Mg2Cu3Si (P63/mmc), temperature: 77 by PET-MAD, anharmonic (SCPH), on a structure that the potential relaxed and DFT didn't => SCPH vibrational entropy S_vib at 77 K (MLIP) 28.8 J/(mol K), lowest temperature of dynamical stability from SCPH with an MLIP 0.0 K